Simulation summary

With r²SCAN, we obtain for Y4Si2C [C2/m] a DOS at E_F of 0.35 per eV per atom.

Calculations on Ag2AuF6 [P21/c] with r²SCAN yield a DOS at E_F of 0.15 per eV per atom.